SrSnO<sub>3</sub> (strontium stannate) (Cmcm), H in an interstitial position (H<sub>i</sub>), under the most favorable growth conditions for the defect; r2SCAN with HSE06 band edges; formation energy with Fermi level in mid gap: -0.18 eV
AgMg<sub>2</sub>AlTe<sub>4</sub> (I-42m), substitutional F on the Te site (F<sub>Te</sub>), under the most favorable growth conditions for the defect; r2SCAN+rVV10 with HSE06 band edges; formation energy with Fermi level in mid gap: 2.31 eV
Sn<sub>2</sub>TeS<sub>3</sub> (C2/m), Te vacancy (V<sub>Te</sub>), under the most favorable growth conditions for the defect; r2SCAN+rVV10 with HSE06 band edges (remark: further charges may be stable); formation energy with Fermi level in mid gap: 0.71 eV
Ba<sub>2</sub>BN<sub>2</sub>F (Pnma), substitutional Si on the B site (Si<sub>B</sub>), under the most favorable growth conditions for the defect; r2SCAN with HSE06 band edges; formation energy with Fermi level in mid gap: 2.58 eV
BaSrAg2Te2F2 (P4mm), Ba on Sr's site, in the growth that favours it most; r2SCAN with HSE06 band edges; formation energy with Fermi level in mid gap: 0.07 eV
Mg<sub>3</sub>WN<sub>4</sub> (Pmn2<sub>1</sub>), W on the N site (W<sub>N</sub>), Wyckoff site 2a, (x, y, z) = (0, 0.83, 0.14), atomic chemical potentials minimizing the defect formation energy; r2SCAN with HSE06 band edges (remark: further charges may be stable); formation energy with Fermi level in mid gap: 6.89 eV
Hg<sub>2</sub>(AsO<sub>4</sub>)F (C2/c), substitutional N on the O site (N<sub>O</sub>), 8f site at (0.2, 0.34, 0.68), in equilibrium with the host's decomposition products; r2SCAN with HSE06 band edges; formation energy with Fermi level in mid gap: 4.51 eV
hafnon (hafnium orthosilicate), substitutional F on the O site (F<sub>O</sub>), under the most favorable growth conditions for the defect; r2SCAN with HSE06 band edges; formation energy with Fermi level in mid gap: 0.33 eV